Simulation summary

| crystal | symmetry | theory | mean clamped-ion dielectric constant | direction-averaged n(0) |
|---|---|---|---|---|
| In2NaI3 | #71 | BLYP | 4.828 | 2.197 |